Q: What does r2SCAN meta-GGA give for Ce1 Cr1 N6 P2 in C2/c?
A: The resistivity–mean free path product along the worst axis is 156 ×10⁻¹⁶ Ω m² and the transport spin polarization is 100 %.

Q: What does r2SCAN meta-GGA give for the sodium aluminum titanium oxide NaAl5Ti2O12 in Pbam?
A: The elastic constant C44 is 91.5 GPa, the elastic constant C55 is 109 GPa and the elastic constant C66 is 95.0 GPa.